We ran r2SCAN on tetragonal AsFMgSr in P4/nmm, No. 129 (at 600 K) and found that its median speed (heat carriers along the worst direction) is 2.1 km/s and its median lifetime (heat carriers along the worst direction) is 14 ps.
We ran r2SCAN on diaspore (AlHO₂) (at 600 K) and found that its median speed (heat carriers along the worst direction) is 3.8 km/s and its median lifetime (heat carriers along the worst direction) is 2.8 ps.
We ran r2SCAN+rVV10 on orthorhombic Ba₂InS₅Y in Cmc2₁, No. 36 (at 600 K) and found that its median speed (heat carriers along the worst direction) is 1.6 km/s and its median lifetime (heat carriers along the worst direction) is 7.9 ps.
We ran r2SCAN on monoclinic AgKS₂SeZr in P2₁/m, No. 11 (at 300 K) and found that its median speed (heat carriers along the best direction) is 1.7 km/s and its median lifetime (heat carriers along the best direction) is 6.3 ps.